Rb₂K₂OBr₂ in I4/mmm | TDDFT on the F centre (PBE0, in an embedded cluster) | mean energy of the F centre's absorption band by TDDFT 1.98 eV | photon energy of the lowest part of the F centre's band by TDDFT 1.86 eV | splitting of the F centre's band by TDDFT 0.37 eV